Calculated properties

| Crystal | Symmetry | Theory | Result |
|---|---|---|---|
| Ba-Ca-Au compound Ba₁₂CaAu₆ | #204 | r²SCAN | unit cell volume 1744 Å³; number of formula units Z 2; volume per atom 45.90 Å³ |
| monoclinic silicon arsenide | - | r2SCAN+rVV10 | unit cell volume (Z = 12) 548.6 Å³ |
| La₄BiPTe₂ | #10 | r2SCAN+rVV10 | unit cell volume (Z = 1) 263.0 Å³; volume per atom 32.88 Å³ |
| Ce-Cu-Al compound CeCu₂Al₇ | #38 | GGA-PBE | unit cell volume 348.0 Å³; number of formula units Z 2 |
| wolframite-type MgWO4 | P2/c | rev-vdW-DF2 | unit cell volume 132.8 Å³; number of formula units Z 2 |
| hexagonal manganese arsenide | - | HSE | unit cell volume (4 atoms) 74.68 Å³; volume per atom 18.67 Å³ |
| AgAlGeTe₄ | #82 | HSE | unit cell volume 443.9 Å³; number of formula units Z 2 |
| calcium zinc aluminum nitride (Ca₂ZnAl₂N₄) | #15 | r²SCAN | unit cell volume (36 atoms) 446.8 Å³ |
| scandium hafnium nitride (ScHf₃N₄) | #221 | AM05 | unit cell volume 90.48 Å³; number of formula units Z 1; volume per atom 11.31 Å³ |
| CuSbSe2 | R-3m | r2SCAN+SOC | unit cell volume (hexagonal axes, 12 atoms) 256.7 Å³ |
| Sn₄AsSe₇ | #8 | r2SCAN+rVV10 | unit cell volume (Z = 2) 626.9 Å³ |
| NiAs-type molybdenum mononitride | #194 | DFT-LDA | unit cell volume 38.94 Å³; number of atoms in the cell 4 |
| hafnium tungsten oxide (HfWO₅) | #6 | PET-OMat-S (machine-learned potential) | unit cell volume (7 atoms) 99.97 Å³ |
| antifluorite K₂IrCl₆ | - | r2SCAN+rVV10 | unit cell volume (36 atoms) 885.2 Å³ |
| rock-salt calcium sulfide | - | GGA-PBEsol | unit cell volume (Z = 4) 178.7 Å³; volume per atom 22.34 Å³ |
| InGa₄P₂As₃ | #44 | r²SCAN | unit cell volume 454.1 Å³; number of atoms in the cell 20 |
| CaMg5N4 | C2 | r2SCAN+D4 | unit cell volume (Z = 2) 255.9 Å³; volume per atom 12.80 Å³ |
| V6BiSb | P-6m2 | GGA-PBE | unit cell volume (8 atoms) 127.6 Å³ |
| Ce-Ir-In compound Ce₂IrIn₈ | #123 | r²SCAN | unit cell volume 269.8 Å³; number of atoms in the cell 11 |
| In₃SeS₄ | #8 | r²SCAN | unit cell volume (Z = 6) 1249 Å³ |
| La-Co-In compound La₅Co₂In | #71 | r²SCAN | unit cell volume 452.8 Å³; number of formula units Z 2; volume per atom 28.30 Å³ |
| lithium magnesium hydride (Li₂MgH₄) | #139 | SevenNet-0 (machine-learned potential) | unit cell volume 147.4 Å³; number of formula units Z 2 |
| Ni-Rh-Cu compound Ni₂Rh₉Cu | #123 | r²SCAN | unit cell volume 158.5 Å³; number of atoms in the cell 12; volume per atom 13.21 Å³ |
| Ti2CN | P4/mmm | r²SCAN | unit cell volume 39.28 Å³; number of atoms in the cell 4 |